With r2SCAN+U, we obtain for 2H delafossite CrCuO2 a valence-band separation Ev1 − Ev2 within the VBM spin channel of 0.00 eV.

Calculations on Br6Fr2Tc in Fm-3m with r2SCAN+rVV10 yield a valence-band separation Ev1 − Ev2 within the VBM spin channel of 0.00 eV.

Calculations on FLi2MnO2 in P-1 with r2SCAN+U yield a valence-band separation Ev1 − Ev2 within the VBM spin channel of 0.03 eV.

Calculations on Mn5O13Sr5 in P4/m with r2SCAN+U yield a valence-band separation Ev1 − Ev2 within the VBM spin channel of 0.11 eV.

Calculations on Sr2Mn2O4Te in Pnma with r2SCAN meta-GGA yield a valence-band separation Ev1 − Ev2 within the VBM spin channel of 0.28 eV.

Calculations on IrO4Y in P21/c with r2SCAN meta-GGA yield a valence-band separation Ev1 − Ev2 within the VBM spin channel of 0.00 eV.

Calculations on EuO8P2Si in C2/m with r2SCAN meta-GGA yield a valence-band separation Ev1 − Ev2 within the VBM spin channel of 0.00 eV.

With r2SCAN meta-GGA, we obtain for CuO3RaSr in C2/m a valence-band separation Ev1 − Ev2 within the VBM spin channel of 0.00 eV.

Calculations on CoC2O4·2H2O in C2/c with r2SCAN+U+rVV10 yield a valence-band separation Ev1 − Ev2 within the VBM spin channel of 0.00 eV.

With r2SCAN+U, we obtain for CoO3Zn in P-1 a valence-band separation Ev1 − Ev2 within the VBM spin channel of 0.24 eV.

Calculations on Fe3O12P3Sr in Imma with r2SCAN+U yield a valence-band separation Ev1 − Ev2 within the VBM spin channel of 0.00 eV.

With r2SCAN+U, we obtain for Li2MnCl5 in Cm a valence-band separation Ev1 − Ev2 within the VBM spin channel of 0.19 eV.

With r2SCAN meta-GGA, we obtain for MnNd4OSe6 in P63mc a valence-band separation Ev1 − Ev2 within the VBM spin channel of 0.00 eV.

With r2SCAN+U+rVV10, we obtain for Cl6VZr in P-31c a valence-band separation Ev1 − Ev2 within the VBM spin channel of 0.00 eV.

Calculations on C6H16CoN10O8 in P-1 with r2SCAN+rVV10 yield a valence-band separation Ev1 − Ev2 within the VBM spin channel of 0.10 eV and a magnitude of the VBM offset between spin channels of 0.67 eV.

With r2SCAN+U, we obtain for Cs2Li2CoO4 in P-1 a valence-band separation Ev1 − Ev2 within the VBM spin channel of 0.04 eV.

With r2SCAN meta-GGA, we obtain for pyrochlore Gd2O7Pb2 a valence-band separation Ev1 − Ev2 within the VBM spin channel of 0.00 eV.

With r2SCAN+U+rVV10, we obtain for CdCl6KNi in C2 a valence-band separation Ev1 − Ev2 within the VBM spin channel of 0.00 eV.

With r2SCAN meta-GGA, we obtain for CuO7RaTe2 in Ama2 a valence-band separation Ev1 − Ev2 within the VBM spin channel of 0.01 eV.

Calculations on Cs3TcF7 in P4/mbm with r2SCAN meta-GGA yield a valence-band separation Ev1 − Ev2 within the VBM spin channel of 0.00 eV and a magnitude of the VBM offset between spin channels of 0.66 eV.

With r2SCAN+rVV10, we obtain for CrSe2 in P63/mmc a valence-band separation Ev1 − Ev2 within the VBM spin channel of 0.00 eV.